## BaPd(SO4)2 (space group C2/m), N on O's site, site 8j at 0.0 0.26 0.31
HSE results
transition level above valence band (0/-1): 2.39 eV
transition level below conduction band (0/-1): 0.93 eV